Within HSE06, Na4MgIn2TiSe2S6 in #12 is found to have a net moment of 0.00 μB/formula unit.